Task: estimate the r2SCAN+rVV10 shifted to the HSE06 gap result for KInZrCl₆ (P3̄1c, no. 163).
Answer: energy at which direct absorption first reaches 1 per micrometre 3.36 eV, calculated blueshift of the absorption onset from the bandgap 0.28 eV, energy at which direct absorption first reaches 10 per micrometre 3.57 eV, optical absorption coefficient for vertical transitions at a wavelength of 589 nm 0.00 per μm and photovoltaic efficiency limit of a 0.5 μm film from direct optical transitions 1.8 %

Task: estimate the r2SCAN+rVV10 shifted to the HSE06 gap result for NaBrCl3 (P1).
Answer: energy at which direct absorption first reaches 1 per micrometre 3.60 eV, calculated blueshift of the absorption onset from the bandgap 0.29 eV, energy at which direct absorption first reaches 10 per micrometre 3.98 eV, optical absorption coefficient for vertical transitions at a wavelength of 589 nm 0.00 per μm and photovoltaic efficiency limit of a 0.5 μm film from direct optical transitions 0.9 %

Task: estimate the r2SCAN shifted to the HSE06 gap result for Na2TlInF6 (R3).
Answer: energy at which direct absorption first reaches 1 per micrometre 5.52 eV, calculated blueshift of the absorption onset from the bandgap 0.28 eV, energy at which direct absorption first reaches 10 per micrometre 5.88 eV, optical absorption coefficient for vertical transitions at a wavelength of 589 nm 0.00 per μm and photovoltaic efficiency limit of a 0.5 μm film from direct optical transitions 0.0 %

Task: estimate the r2SCAN shifted to the HSE06 gap result for SrCa₂FeH₈ (P3̄m1, no. 164).
Answer: energy at which direct absorption first reaches 1 per micrometre 4.33 eV, calculated blueshift of the absorption onset from the bandgap 0.94 eV, energy at which direct absorption first reaches 10 per micrometre 5.45 eV, optical absorption coefficient for vertical transitions at a wavelength of 589 nm 0.00 per μm and photovoltaic efficiency limit of a 0.5 μm film from direct optical transitions 0.0 %

Q: What does r2SCAN shifted to the HSE06 gap give for MgGe(PO₄)₂ (C2/m, no. 12)?
A: The energy at which direct absorption first reaches 1 per micrometre is 6.23 eV, the calculated blueshift of the absorption onset from the bandgap is 0.71 eV, the energy at which direct absorption first reaches 10 per micrometre is 7.25 eV, the optical absorption coefficient for vertical transitions at a wavelength of 589 nm is 0.00 per μm and the photovoltaic efficiency limit of a 0.5 μm film from direct optical transitions is 0.0 %.

Q: What does r2SCAN shifted to the HSE06 gap give for Cs₂Pt(CN)₄ (Imma, no. 74)?
A: The energy at which direct absorption first reaches 1 per micrometre is 4.00 eV, the calculated blueshift of the absorption onset from the bandgap is 0.00 eV, the energy at which direct absorption first reaches 10 per micrometre is 4.11 eV, the optical absorption coefficient for vertical transitions at a wavelength of 589 nm is 0.00 per μm and the photovoltaic efficiency limit of a 0.5 μm film from direct optical transitions is 0.0 %.

Q: What does r2SCAN shifted to the HSE06 gap give for YF₃ (yttrium fluoride) (P3̄c1, no. 165)?
A: The energy at which direct absorption first reaches 1 per micrometre is 10.27 eV, the calculated blueshift of the absorption onset from the bandgap is 0.25 eV, the energy at which direct absorption first reaches 10 per micrometre is 10.49 eV, the optical absorption coefficient for vertical transitions at a wavelength of 589 nm is 0.00 per μm and the photovoltaic efficiency limit of a 0.5 μm film from direct optical transitions is 0.0 %.

Task: estimate the r2SCAN+rVV10 shifted to the HSE06 gap result for C8H11N3O3S (P-1).
Answer: energy at which direct absorption first reaches 1 per micrometre 4.76 eV, calculated blueshift of the absorption onset from the bandgap 0.04 eV, energy at which direct absorption first reaches 10 per micrometre 4.88 eV, optical absorption coefficient for vertical transitions at a wavelength of 589 nm 0.00 per μm and photovoltaic efficiency limit of a 0.5 μm film from direct optical transitions 0.0 %

Task: estimate the r2SCAN shifted to the HSE06 gap result for K2Lu(CO3)(PO4) (P21/m).
Answer: energy at which direct absorption first reaches 1 per micrometre 7.29 eV, calculated blueshift of the absorption onset from the bandgap 1.05 eV, energy at which direct absorption first reaches 10 per micrometre 8.14 eV, optical absorption coefficient for vertical transitions at a wavelength of 589 nm 0.00 per μm and photovoltaic efficiency limit of a 0.5 μm film from direct optical transitions 0.0 %

Q: What does r2SCAN shifted to the HSE06 gap give for PrAlO₃ (praseodymium aluminate) (R3̄c, no. 167) (remark: 4f levels left out)?
A: The energy at which direct absorption first reaches 1 per micrometre is 5.74 eV, the calculated blueshift of the absorption onset from the bandgap is 0.29 eV, the energy at which direct absorption first reaches 10 per micrometre is 6.68 eV, the optical absorption coefficient for vertical transitions at a wavelength of 589 nm is 0.00 per μm and the photovoltaic efficiency limit of a 0.5 μm film from direct optical transitions is 0.0 %.

Task: estimate the r2SCAN+rVV10 shifted to the HSE06 gap result for RbBeCl₃ (C2/m, no. 12).
Answer: energy at which direct absorption first reaches 1 per micrometre 7.44 eV, calculated blueshift of the absorption onset from the bandgap 0.18 eV, energy at which direct absorption first reaches 10 per micrometre 8.01 eV, optical absorption coefficient for vertical transitions at a wavelength of 589 nm 0.00 per μm and photovoltaic efficiency limit of a 0.5 μm film from direct optical transitions 0.0 %

Q: What does r2SCAN+rVV10 shifted to the HSE06 gap give for CsRb₂At₃ (P3̄m1, no. 164)?
A: The energy at which direct absorption first reaches 1 per micrometre is 4.02 eV, the calculated blueshift of the absorption onset from the bandgap is 0.02 eV, the energy at which direct absorption first reaches 10 per micrometre is 4.86 eV, the optical absorption coefficient for vertical transitions at a wavelength of 589 nm is 0.00 per μm and the photovoltaic efficiency limit of a 0.5 μm film from direct optical transitions is 0.0 %.